- Mo3S4 in R-3: PBEsol magnetic moment 0.00 μB/formula unit
- Gd2Th5O13 in P1: r2SCAN total spin moment 0.00 μB per formula unit
- In4Se3S2 in C2/m: r2SCAN+rVV10 total magnetic moment 0.00 μB/formula unit
- ZrPS in P4/nmm: r2SCAN net moment per formula unit 0.00 μB